Computed values

Formula	Space group	Functional	Orbital moments (spins along c, Ni) [μB]	Orbital moments (spins along a, Ni) [μB]
tetragonal As2 Ca1 Mn1 Ni1	I-4m2	r2SCAN with spin–orbit coupling	-0.001	0.014